Simulation summary

- SrNi₂Ga₂ in I4/mmm: r2SCAN volume of the unit cell 182.0 Å³, number of atoms in the cell 10
- ordered FrMnBr₀.₅Cl₂.₅ in Amm2: r2SCAN (remark: not the ground state) volume of the unit cell (20 atoms) 615.3 Å³, volume per atom 30.76 Å³
- chalcopyrite CdSiP₂: revPBE cell volume V 353.4 Å³, number of formula units Z 4
- Ca₃MgW₄O₁₆ in C2: r2SCAN unit cell volume 599.9 Å³, number of formula units Z 2
- CsKAgF₅ in Pmmm: LDA volume of the conventional unit cell (8 atoms) 143.6 Å³
- FeCoPd in P3m1: PBEsol volume of the conventional unit cell 37.12 Å³, number of atoms in the cell 3
- CrMnAlSb in P21: PET-OMat-S (machine-learned potential) volume of the unit cell (8 atoms) 125.7 Å³
- ZrTi₂WC₄ in C2/m: r2SCAN unit cell volume 173.3 Å³, number of formula units Z 2, volume per atom 10.83 Å³
- zincblende CdO: r2SCAN+rVV10 unit-cell volume (Z = 4) 129.0 Å³
- SnSi3O8 in Cmmm: PET-OMat-S (machine-learned potential) unit cell volume (24 atoms) 218.5 Å³, volume per atom 9.105 Å³
- MgAl₂O₄ spinel: r2SCAN+rVV10 unit cell volume 525.8 Å³, number of formula units Z 8
- NiWMo₂ in Cmm2: PBEsol unit cell volume 113.9 Å³, number of atoms in the cell 8
- Zn7InCrSn3ON11 in Pmn21: MS2 cell volume (48 atoms) 613.4 Å³
- L12 NiPt₃ in Pm3̄m: MEAM (force field) volume of the conventional unit cell (Z = 1) 56.32 Å³
- CaAg₁₀P₂ in I4/mmm: r2SCAN volume of the unit cell (26 atoms) 465.1 Å³
- Y₈Pt₈O₂₇ in Cm: r2SCAN conventional cell volume 1048 Å³, number of atoms in the cell 86
- 10H-SiC in P3m1: MEAM (force field) conventional cell volume 207.0 Å³, number of atoms in the cell 20
- Ba₄Hg₂As₃P in Cm: r2SCAN volume of the unit cell 646.7 Å³, number of formula units Z 2
- BiInP2S6 in P21: HSE06+D3 cell volume V (Z = 2) 466.0 Å³, volume per atom 23.30 Å³
- Hg3Bi2P4 in C2/m: r2SCAN+rVV10 unit-cell volume (Z = 2) 451.8 Å³
- CsVO(PO4) in P212121: r2SCAN+U volume of the conventional unit cell (Z = 4) 555.5 Å³
- ordered W₀.₅Mo₀.₅Cl₃ in C2: r2SCAN+U+rVV10 volume of the unit cell (16 atoms) 387.4 Å³
- Ga₃Al₅As₈ in P1: PBEsol cell volume V 365.5 Å³, number of formula units Z 1
- BiIn₂GaS₆ in P2₁/m: HSE06 volume of the unit cell (20 atoms) 478.5 Å³
- simple cubic Bi in Pm-3m: LDA unit cell volume 32.72 Å³, number of atoms in the cell 1
- Ir₄Ru in I4/m: PBEsol volume of the conventional unit cell (Z = 2) 138.9 Å³
- pyrite CoS₂: LDA unit cell volume (12 atoms) 152.3 Å³
- SrAl₂Ge₂ in P3̄m1: PET-MAD-S 1.6 (machine-learned potential) unit cell volume (5 atoms) 116.0 Å³
- Ti₂ZnO in Cmcm: SevenNet-0 (machine-learned potential) volume of the unit cell 202.0 Å³, number of atoms in the cell 16
- ordered KI₀.₂₅Cl₀.₂₅Br₀.₅ in I4̄: PET-OMat-S (machine-learned potential) unit cell volume 836.0 Å³, number of atoms in the cell 16
- InGeSe in R-3m: r2SCAN+rVV10 unit cell volume (hexagonal axes, Z = 6) 490.0 Å³
- Pb₁₅HfZr₁₆O₄₈ in Cm: r2SCAN unit cell volume 2298 Å³, number of atoms in the cell 160